Simulation summary

## Pb2CuAuO4 (space group P4/mmm)
mBEEF results
cell volume: 125.7 Å³
number of atoms in the cell: 8

## ordered Al$_{0.8}$Ga$_{0.2}$N (space group R-3m, no. 166)
DFT (PBEsol) results
cell volume (hexagonal axes): 255.1 Å³
number of atoms in the cell: 30
volume per atom: 8.502 Å³